Calculated properties

According to DFT (r2SCAN), calcium cobalt iridium oxide (Ca3CoIrO6) (R-3c, #167) has a magnetic moment of 0.00 μB/formula unit. According to hybrid DFT (HSE06), DyGaH4F2 (I4/mmm, #139) (remark: another spin order may be lower) has a total magnetic moment of 5.00 μB per formula unit. At the r²SCAN+rVV10 level, palladium sulfide (Pd2S) (I-43d, #220) shows a net moment of 0.00 μB/formula unit. According to DFT (PBEsol), LiVSi2O6 (C2/c) (remark: other calculations of this phase find no net moment) has a net moment per formula unit of 2.0 μB.